Formula & Space group & System & Method & Remark & E_surf [J/m^2] \\
\hline
Ta2V3Si & P63/mmc & (21-30) surface & r2SCAN & - & 2.82 \\
HgZnTe2 & Pmc21 & (110) surface, ending in HgZnTe2 over HgZnTe2 & r²SCAN+rVV10 & - & 0.29 \\
Ga2Mo3VC2(11-20) surface & P3m1, No. 156 & 7.5 Å film & PBEsol & - & 2.64 \\
AlThBa(0001) surface & R-3m, No. 166 & - & r²SCAN+rVV10 & - & 0.43 \\
Y4CdS2 & Cmcm & (023) surface & r²SCAN+rVV10 & - & 1.18 \\
ScLaO3(01-12) surface & R3c, No. 161 & - & r2SCAN & may be polar & 1.47 \\
YWN2 & Pnma & (110) surface & r2SCAN & - & 2.19 \\
GaFeMn(100) surface & Pnma, No. 62 & - & r2SCAN & - & 1.67 \\